DFT results

We ran r2SCAN+rVV10 on Rb$_{2}$Nd$_{2}$PaS$_{6}$ (C2/m) and found that its total magnetization excluding 4f moments is 1 μB per formula unit and its magnetization μ₀M without 4f moments is 0.034 T.